Computed values

| compound | symmetry | theory | result |
|---|---|---|---|
| L12 Pb3La | - | PBE | unit-cell volume (4 atoms) 123.4 Å³ |
| RbCsSb4S8 | P1 | PBE | unit cell volume 432.8 Å³; number of atoms in the cell 14; volume per atom 30.91 Å³ |
| Zr3GeO | Cmcm | r²SCAN+D3(BJ) | conventional cell volume 331.2 Å³; number of formula units Z 4 |
| ZnHg6S2Se5 | R3m | Stillinger-Weber (force field) | unit-cell volume (hexagonal axes, 42 atoms) 1109 Å³ |
| AsGa2AlN4 | P-4m2 | r²SCAN+D4 | cell volume V 96.01 Å³; number of formula units Z 1 |
| PbBa2Br3I3 | P-62m | HSE06 | cell volume (Z = 1) 322.2 Å³ |
| Zr6ReZn5 intermetallic | Cmmm | r2SCAN | unit cell volume (24 atoms) 439.4 Å³; volume per atom 18.31 Å³ |
| NaBa2Ta3O10 (sodium barium tantalum oxide) | P4/mmm | PBE | unit cell volume 248.5 Å³; number of formula units Z 1 |